r2SCAN+U run on CrF6Fe [Fm-3m] finished: conventional cell volume (Z = 4) = 450.2 Å³
LDA run on B1 tantalum carbide finished: volume of the conventional unit cell = 86.00 Å³, number of atoms in the cell = 8, volume per atom = 10.75 Å³
r2SCAN run on CFeSr [P21/c] finished: cell volume V (12 atoms) = 205.7 Å³, volume per atom = 17.14 Å³
r2SCAN run on C2SSnY4 [P-6m2] finished: volume of the unit cell = 167.4 Å³, number of atoms in the cell = 8
r2SCAN run on Cu2S (copper(I) sulfide) [P21] finished: unit cell volume = 714.2 Å³, number of formula units Z = 16
PBEsol run on MgPb4S5 [Immm] finished: unit-cell volume (20 atoms) = 483.6 Å³
MACE-MPA-0 (machine-learned potential) run on AgAuCu2Si4Sr2 [C222] finished: cell volume = 382.1 Å³, number of formula units Z = 2
GFN1-xTB (tight binding) run on rocksalt lead selenide finished: unit cell volume = 207.8 Å³, number of formula units Z = 4
HSE06 run on Be2HgS6Zn3 [C2] finished: unit cell volume = 447.3 Å³, number of formula units Z = 2, volume per atom = 18.64 Å³
Stillinger-Weber (force field) run on SeTeZn2 [Pmn21] finished: unit cell volume (8 atoms) = 204.8 Å³
HSE06 run on Ag2F6FeLi [Fm-3m] finished: cell volume = 490.4 Å³, number of atoms in the cell = 40
r2SCAN+rVV10 run on AlBr6Rb [P1] finished: conventional cell volume (Z = 1) = 275.9 Å³
AM05 run on AuCu2AsSe4 [P-42m] finished: volume of the unit cell (Z = 1) = 160.2 Å³
r2SCAN run on B5BeTi3 [Pmma] finished: cell volume (18 atoms) = 160.7 Å³
r2SCAN run on D019 Ni3Sn finished: unit cell volume (8 atoms) = 100.2 Å³
r2SCAN+rVV10 run on BiTa3 [P4/mmm] finished: unit-cell volume = 338.9 Å³, number of formula units Z = 4, volume per atom = 21.18 Å³
r2SCAN run on LiMg7N8Sr3Y [P3m1] finished: unit-cell volume (20 atoms) = 276.0 Å³
r2SCAN run on K2SrV4O12 [P4/nbm] finished: volume of the conventional unit cell (38 atoms) = 634.6 Å³, volume per atom = 16.70 Å³
r2SCAN run on Al3Pd12Sb [P4/mmm] finished: volume of the conventional unit cell (16 atoms) = 239.0 Å³
LDA run on AgW [Cmme] finished: cell volume V = 125.9 Å³, number of atoms in the cell = 8
r2SCAN run on Cu2Ni3S6Sn [P1] finished: conventional cell volume = 219.5 Å³, number of formula units Z = 1
r2SCAN run on HgMgSe4Zn2 [R3m] finished: conventional cell volume (hexagonal axes, 24 atoms) = 605.5 Å³
OFR2 run on Au5PZn [P4/mmm] finished: volume of the conventional unit cell = 120.4 Å³, number of formula units Z = 1
r2SCAN run on Ba2HgS5 [Pnma] finished: unit-cell volume (32 atoms) = 899.5 Å³
PBE+U run on GdKS4Si [P21/m] finished: unit-cell volume (Z = 2) = 358.7 Å³
r2SCAN run on SrAl2O4 [Cmcm] finished: conventional cell volume (28 atoms) = 287.8 Å³, volume per atom = 10.28 Å³
r2SCAN run on MgTm [Pm-3m] finished: cell volume V = 55.70 Å³, number of formula units Z = 1
r2SCAN run on La4Pt2In [Pbam] finished: cell volume V = 407.5 Å³, number of atoms in the cell = 14, volume per atom = 29.11 Å³
PBEsol run on As3GaIn2 [I-4m2] finished: volume of the conventional unit cell (Z = 2) = 316.0 Å³
r2SCAN+U+rVV10 run on Ba2CuO4Sc [P4/mmm] finished: cell volume = 134.4 Å³, number of atoms in the cell = 8
WC run on GeSc3Te2 [P-3m1] finished: volume of the conventional unit cell = 140.7 Å³, number of formula units Z = 1, volume per atom = 23.45 Å³
PET-OMat-S (machine-learned potential) run on Au3LuPd [Cm] finished: unit cell volume (10 atoms) = 183.6 Å³